First-principles data

1. KPb2PuBr8 (#10): r2SCAN+rVV10 site moments (Pu) 4.80 μB
2. IrNiCu4Ag (Cm): HSE06 hybrid DFT density of states within about 0.4 eV of the Fermi level 0.395 states/eV per atom, energy of mixing from IrNiCu5 and IrNiAg5 in the Cm structure 43.91 meV/atom